Mn5CrW2B2 (space group P4/mbm)
functional: DFT-r2SCAN
unit cell volume (20 atoms): 224.0 Å³

LaSc2Mg3 (space group P4/mmm)
functional: rMS-RPBEl
unit cell volume: 158.3 Å³
number of formula units Z: 1

Ti2ZrBa3O9 (space group P4mm)
functional: DFT-PBEsol
unit cell volume: 199.4 Å³
number of formula units Z: 1
volume per atom: 13.29 Å³

InAl2Bi3 (space group P3m1)
functional: WC
unit cell volume: 203.7 Å³
number of atoms in the cell: 6
volume per atom: 33.95 Å³

Au3Cr (space group Pm-3m)
functional: DFT-PBEsol
unit cell volume (Z = 1): 66.02 Å³

ordered Ga0.8Al0.2As (space group R3m)
functional: PBE+D3(BJ)
unit cell volume (hexagonal axes): 702.6 Å³
number of atoms in the cell: 30

TaLiO2F2 (space group P21/c)
functional: DFT-r2SCAN
unit cell volume: 271.4 Å³
number of formula units Z: 4

TaSe2 (space group P42/mnm)
functional: DFT-HSE06
unit cell volume: 138.1 Å³
number of atoms in the cell: 6

MoTiTa2Si4 (space group Pmm2)
functional: optB86b-vdW
unit cell volume (8 atoms): 122.9 Å³

Mo2WTaP4 (space group Pmm2)
functional: PET-OMat-S (machine-learned potential)
unit cell volume (Z = 1): 119.2 Å³

GaInCl2Br2 (space group C2/m)
functional: DFT (LDA)
unit cell volume: 297.8 Å³
number of formula units Z: 2

AlInS3 (space group R32)
functional: DFT-PBEsol
unit cell volume (hexagonal axes, 30 atoms): 583.8 Å³